DFT results

| crystal | space group | theory | remark | result |
|---|---|---|---|---|
| Ba2RhNbO6 | Fm-3m | WC | - | unit cell volume (40 atoms) 524.7 Å³ |
| PbSi5 | P3m1 | PBE | - | unit cell volume 140.1 Å³; number of atoms in the cell 6 |
| Nb2CoIrGe2 | Pm | r2SCAN | - | conventional cell volume (Z = 4) 397.9 Å³; volume per atom 16.58 Å³ |
| Pt3Li3ZnGe | Pmm2 | PBEsol | - | conventional cell volume (Z = 1) 112.3 Å³ |
| ordered RuGe0.5Si0.5 | Pmn21 | PBE | - | volume of the unit cell (8 atoms) 114.7 Å³; volume per atom 14.34 Å³ |
| SrCaHf2O6 | I-42m | LDA | - | volume of the unit cell 254.7 Å³; number of formula units Z 2; volume per atom 12.74 Å³ |
| LaCoPtAs2 | I-4m2 | r2SCAN | doubtful | volume of the unit cell 191.2 Å³; number of atoms in the cell 10; volume per atom 19.12 Å³ |
| FeRu3Al4 | P4/mmm | r2SCAN | - | volume of the conventional unit cell (Z = 1) 105.4 Å³; volume per atom 13.18 Å³ |
| double perovskite Ba2ScNbO6 | Fm-3m | MACE-MPA-0 (machine-learned potential) | - | cell volume V 577.4 Å³; number of atoms in the cell 40 |
| BiSbSeS2 | P3m1 | r2SCAN+D4 | - | cell volume V 133.6 Å³; number of formula units Z 1 |
| GaAlP2 | P3m1 | PET-OMAD-S (machine-learned potential) | - | cell volume 81.21 Å³; number of formula units Z 1; volume per atom 20.30 Å³ |
| Nb2S5 | P21/m | r2SCAN | - | cell volume V (Z = 2) 304.8 Å³ |
| Rb3TeF | Pm-3m | PET-OMAD-S+D3(BJ) (machine-learned potential) | - | unit cell volume (5 atoms) 153.9 Å³; volume per atom 30.78 Å³ |
| TiAuCd6 | P4/nmm | r2SCAN+rVV10 | - | volume of the unit cell 320.3 Å³; number of atoms in the cell 16; volume per atom 20.02 Å³ |
| AlWCO | P3m1 | PBEsol | - | cell volume (Z = 1) 46.12 Å³ |
| In3Ga3N5As | P3m1 | SevenNet-0 (machine-learned potential) | - | volume of the conventional unit cell (Z = 1) 189.6 Å³ |
| Tm5CuTl2 | I4/mcm | r2SCAN | - | conventional cell volume (Z = 4) 819.5 Å³ |
| NbSn2PtTe2Se6 | P-1 | rev-vdW-DF2 | - | cell volume V (Z = 1) 310.5 Å³ |
| Mg6ZnO7 | R-3m | PBEsol | - | unit cell volume (hexagonal axes) 394.4 Å³; number of atoms in the cell 42; volume per atom 9.390 Å³ |
| MgRuSn4 | I4/mcm | PBEsol | - | cell volume V 519.9 Å³; number of formula units Z 4 |
| MoW2Rh5 | Amm2 | PBEsol | - | unit cell volume (16 atoms) 225.7 Å³ |
| YHfPt2 | P4/mmm | MACE-MPA-0 (machine-learned potential) | - | volume of the conventional unit cell 80.60 Å³; number of formula units Z 1 |
| PtPdNiSi6 | Imm2 | PET-OMat-S (machine-learned potential) | - | unit-cell volume 276.4 Å³; number of formula units Z 2 |
| Hf3Zr3PdSb2 | P-62m | PBEsol | - | unit-cell volume (Z = 1) 188.7 Å³ |
| La3Os | Pnma | r2SCAN | - | volume of the conventional unit cell (16 atoms) 502.1 Å³ |
| Bi4PO4Cl | C2/m | SevenNet-0 (machine-learned potential) | - | volume of the conventional unit cell (Z = 2) 372.8 Å³ |
| ZrSn15O32 | Fmmm | B3LYP | - | unit-cell volume 2381 Å³; number of atoms in the cell 192 |
| BaCaTi2O6 | P4/mmm | PBE | - | unit-cell volume 123.9 Å³; number of formula units Z 1 |
| Pt2CuAl | P4/mmm | PBE | - | unit cell volume (4 atoms) 56.46 Å³; volume per atom 14.11 Å³ |
| Sr2AuZn3 | Imm2 | PBEsol | - | unit cell volume (12 atoms) 287.9 Å³ |
| rock-salt ZrC | Fm-3m | PBE | - | conventional cell volume (Z = 4) 104.5 Å³ |
| α-quartz-type GaAsO4 | P3121 | r2SCAN | - | unit cell volume (18 atoms) 247.9 Å³; volume per atom 13.77 Å³ |